Calculated properties

| formula | space group | theory | elastic constant (C11) [GPa] | elastic constant (C12) [GPa] | elastic constant (C13) [GPa] | elastic constant (C22) [GPa] | elastic constant (C23) [GPa] | elastic constant (C33) [GPa] |
|---|---|---|---|---|---|---|---|---|
| GaPdY | No. 62 | r2SCAN meta-GGA | 135 | 63.4 | 78.4 | 177 | 95.1 | 153 |